First-principles data

Calculations on Cs2CaPuCl6 (Fm-3m) with r2SCAN+rVV10 yield an electron density of states mass of 0.56 m_e, an effective density of conduction states at 300 K of 1.1e+19 per cm³, a distance to the next conduction band of its spin of 0.00 eV, a distance to the conduction bottom of the other spin of 0.12 eV, a hole mass of 41 m_e and a hole density of states mass of 22 m_e. Calculations on KTlCdF6 (P312) with DFT (r2SCAN) yield an electron density of states mass of 0.78 m_e, an effective density of conduction states at 300 K of 1.7e+19 per cm³, a distance to the next conduction band of 3.93 eV, a hole mass of 10 m_e, a hole density of states mass of 13 m_e and an effective density of valence states at 300 K of 1.1e+21 per cm³. Calculations on Fr2PuBr6 (P-3m1) with r2SCAN+rVV10 yield an electron density of states mass of 11 m_e, an effective density of conduction states at 300 K of 8.7e+20 per cm³, a distance to the next conduction band of its spin of 0.12 eV, a hole mass of 5.3 m_e, a hole density of states mass of 7.8 m_e and an effective density of valence states at 300 K of 5.5e+20 per cm³. With DFT (r2SCAN), we obtain for A-site-ordered spinel LiGaCr4S8 an electron density of states mass of 0.49 m_e, an effective density of conduction states at 300 K of 8.6e+18 per cm³, a distance to the next conduction band of its spin of 0.44 eV, a hole mass of 5.7 m_e, a hole density of states mass of 11 m_e and an effective density of valence states at 300 K of 9.4e+20 per cm³. With DFT (r2SCAN), we obtain for SnTa2O6 (C2/m) an electron density of states mass of 2.1 m_e, an effective density of conduction states at 300 K of 7.5e+19 per cm³, a distance to the next conduction band of 0.24 eV, a hole mass of 1.9 m_e, a hole density of states mass of 3.5 m_e and an effective density of valence states at 300 K of 1.6e+20 per cm³. Calculations on LiAgS (Fddd) with DFT (r2SCAN) yield an electron density of states mass of 0.29 m_e, an effective density of conduction states at 300 K of 3.9e+18 per cm³, a distance to the next conduction band of 0.50 eV, a hole mass of 0.61 m_e, a hole density of states mass of 1.3 m_e and an effective density of valence states at 300 K of 3.6e+19 per cm³. With r2SCAN+U, we obtain for Bi2V3(PO4)6 (P1) an electron density of states mass of 9.3 m_e, an effective density of conduction states at 300 K of 7.1e+20 per cm³, a distance to the next conduction band of its spin of 0.02 eV, a distance to the conduction bottom of the other spin of 0.88 eV, a hole density of states mass of 13 m_e and an effective density of valence states at 300 K of 1.2e+21 per cm³. With DFT (r2SCAN), we obtain for Na5SrCl7 (Cmcm) an electron density of states mass of 0.50 m_e, an effective density of conduction states at 300 K of 8.9e+18 per cm³, a distance to the next conduction band of 0.00 eV, a hole mass of 3.6 m_e, a hole density of states mass of 3.1 m_e and an effective density of valence states at 300 K of 1.4e+20 per cm³. Calculations on Ca4Nb2O9 (P-1) with DFT (r2SCAN) yield an electron density of states mass of 2.7 m_e, an effective density of conduction states at 300 K of 1.1e+20 per cm³, a distance to the next conduction band of 0.38 eV, a hole mass of 11 m_e, a hole density of states mass of 8.9 m_e and an effective density of valence states at 300 K of 6.6e+20 per cm³. Calculations on RbTl2ZnBr5 (I4/mcm) with r2SCAN+rVV10 yield an electron density of states mass of 1.1 m_e, an effective density of conduction states at 300 K of 2.7e+19 per cm³, a distance to the next conduction band of 0.14 eV, a hole mass of 1.3 m_e, a hole density of states mass of 7.0 m_e and an effective density of valence states at 300 K of 4.6e+20 per cm³. With DFT (r2SCAN), we obtain for sodium aluminium diphosphate (NaAlP2O7) (P2_1/c) an electron density of states mass of 0.50 m_e, an effective density of conduction states at 300 K of 9e+18 per cm³, a distance to the next conduction band of 1.62 eV, a hole mass of 3.9 m_e, a hole density of states mass of 5.1 m_e and an effective density of valence states at 300 K of 2.9e+20 per cm³. Calculations on calcium orthogermanate (Ca2GeO4) (Pnma) with DFT (r2SCAN) yield an electron density of states mass of 0.47 m_e, an effective density of conduction states at 300 K of 8.1e+18 per cm³, a distance to the next conduction band of 1.19 eV, a hole mass of 5.0 m_e, a hole density of states mass of 7.9 m_e and an effective density of valence states at 300 K of 5.5e+20 per cm³. Calculations on CsIn7S9 (Pmmn) with r2SCAN+rVV10 yield an electron density of states mass of 0.55 m_e, an effective density of conduction states at 300 K of 1e+19 per cm³, a distance to the next conduction band of 0.05 eV, a hole mass of 2.6 m_e, a hole density of states mass of 3.6 m_e and an effective density of valence states at 300 K of 1.7e+20 per cm³. Calculations on C12H10O2 (P2_1/c) with r2SCAN+rVV10 yield an electron density of states mass of 4.2 m_e, an effective density of conduction states at 300 K of 2.1e+20 per cm³, a distance to the next conduction band of 0.02 eV, a hole mass of 5.6 m_e, a hole density of states mass of 5.7 m_e and an effective density of valence states at 300 K of 3.5e+20 per cm³. Calculations on C6H4FeN3O4S (P-1) with r2SCAN+rVV10 yield an electron density of states mass of 14 m_e, an effective density of conduction states at 300 K of 1.3e+21 per cm³, a distance to the next conduction band of its spin of 0.00 eV, a hole mass of 2.5 m_e, a hole density of states mass of 2.4 m_e and an effective density of valence states at 300 K of 9.4e+19 per cm³. Calculations on C23H14O (P-1) with r2SCAN+rVV10 yield an electron density of states mass of 4.7 m_e, an effective density of conduction states at 300 K of 2.6e+20 per cm³, a distance to the next conduction band of 0.17 eV, a hole mass of 11 m_e, a hole density of states mass of 8.8 m_e and an effective density of valence states at 300 K of 6.5e+20 per cm³.